Formula  Symmetry  Theory  Alloy formation enthalpy from the Cm parent compounds Ge5Si3 and Sn5Si3 [meV per atom]
Sn3Ge2Si3  Cm  r²SCAN+rVV10  29.48